Task: estimate the r²SCAN result for Bi5Ga4Pb [R3m].
Answer: total magnetic moment 0.00 μB/formula unit

Task: estimate the HSE result for Hf2Mn3Ge [P63/mmc] (remark: other calculations of this phase find no net moment).
Answer: total magnetic moment 7.52 μB/formula unit

Task: estimate the HSE result for AgCo9Cu2 [P-1] (remark: another spin order may be lower).
Answer: total magnetic moment 17.22 μB/formula unit

Q: What does r²SCAN give for Pt5Ge2 [C2/c]?
A: The total magnetic moment is 0.00 μB/formula unit.

Task: estimate the r²SCAN result for Hf2Pt3 [I4/mmm].
Answer: total magnetic moment 0.00 μB/formula unit

Q: What does HSE give for ZrRhSb [F-43m]?
A: The total magnetic moment is 0.00 μB/formula unit.

Q: What does r2SCAN+rVV10 give for Ta2S3 [P21/m]?
A: The total magnetic moment is 0.00 μB/formula unit.

Q: What does r²SCAN give for AsCs3F7 [P4/mbm]?
A: The total magnetic moment is 0.00 μB/formula unit.

Task: estimate the r²SCAN result for IrSiTi [P-62m].
Answer: total magnetic moment 0.00 μB/formula unit

Task: estimate the GGA-PBE result for Gd4Lu3O12Sc [P-1] (remark: another spin order may be lower).
Answer: total magnetic moment 28.0 μB/formula unit

Task: estimate the r²SCAN result for AlN3Ra3 [P63/m].
Answer: total magnetic moment 0.00 μB/formula unit

Q: What does HSE give for AuMnNi [I4mm] (remark: not the ground state)?
A: The total magnetic moment is 4.87 μB/formula unit.

Task: estimate the rev-vdW-DF2 result for F2HY [P63/mmc].
Answer: total magnetic moment 0.00 μB/formula unit

Q: What does r²SCAN give for AlB2 [P6/mmm]?
A: The total magnetic moment is 0.00 μB/formula unit.

Q: What does r²SCAN give for DyKTe2 [R-3m] (remark: 4f moments left out)?
A: The total magnetic moment is 0.00 μB/formula unit.

Task: estimate the r2SCAN+rVV10 result for Co3SeSn2Te [R3m] (remark: another spin order may be lower).
Answer: total magnetic moment 3.64 μB/formula unit

Task: estimate the GGA-PBE result for CrO6Sm2 [C2/c] (remark: 4f moments left out).
Answer: total magnetic moment 0.00 μB/formula unit

Q: What does r²SCAN give for Ge3Hg6S11 [P1]?
A: The total magnetic moment is 0.00 μB/formula unit.

Q: What does r²SCAN give for CsNZn [Cmcm]?
A: The total magnetic moment is 0.00 μB/formula unit.

Q: What does r²SCAN give for CoIr5Si3 [I-4m2] (remark: doubtful; another spin order may be lower)?
A: The total magnetic moment is 1.46 μB/formula unit.

Q: What does r²SCAN give for α-PTa3?
A: The total magnetic moment is 0.00 μB/formula unit.

Q: What does r2SCAN+U give for CoF8Ge [P21/c] (remark: the magnetic order is undecided)?
A: The total magnetic moment is 3.0 μB/formula unit.

Task: estimate the r²SCAN result for Mg2NiIr5B2 [P4/mbm] (remark: the magnetic order is undecided).
Answer: total magnetic moment 0.00 μB/formula unit

Task: estimate the WC result for Au2CoCu [C2/m] (remark: another spin order may be lower).
Answer: total magnetic moment 1.73 μB/formula unit

Task: estimate the r²SCAN result for SrBi2O6 [P-31m].
Answer: total magnetic moment 0.00 μB/formula unit

Task: estimate the r²SCAN result for Sb3SnZr2 [P-4m2].
Answer: total magnetic moment 0.00 μB/formula unit

Q: What does r²SCAN give for Co8Nb2TaTi [P3m1] (remark: doubtful; another spin order may be lower)?
A: The total magnetic moment is 11.30 μB/formula unit.

Task: estimate the r2SCAN+rVV10 result for Br3Cl3Ru2 [Pm].
Answer: total magnetic moment 0.68 μB/formula unit

Q: What does optB88-vdW give for NaMn2InS4 [I-42m]?
A: The total magnetic moment is 0.00 μB/formula unit.

Q: What does r²SCAN give for beta-GaLiO2?
A: The total magnetic moment is 0.00 μB/formula unit.

Task: estimate the r²SCAN result for CsF2N3P2 [P31m].
Answer: total magnetic moment 0.00 μB/formula unit

Q: What does r²SCAN give for LiRb3S2 [P21/m]?
A: The total magnetic moment is 0.00 μB/formula unit.